Simulation summary

Zn2HgBeMg2Te4S2 in P1 by DFT-r2SCAN → theoretical band gap 1.6 eV